Calculated properties

compound; space group; system; functional; adsorption energy of intact H2 (r²SCAN) [eV]
tetragonal CaCu9Si2; I41/amd, #141; (210) facet; r2SCAN; -0.12